We ran r²SCAN on Cs2LiLuCl6 (R-3m) and found that its volume of the unit cell (hexagonal axes) is 1729 Å³ and its number of formula units Z is 6.
When Hf2NbTi5Si8 (Pmm2) is calculated with r²SCAN, the unit cell volume is 249.5 Å³ and the number of formula units Z is 1.